{"formula": "monoclinic Nb6C5", "xc": "DFT-HSE06", "unit cell volume [Å³]": 263.9, "number of atoms in the cell": 22}